Computed values

Compound, Symmetry, Functional, DOS at E_F with SOC [per eV per atom]
Cu₂BaSb₄, Fddd, r²SCAN+rVV10, 0.29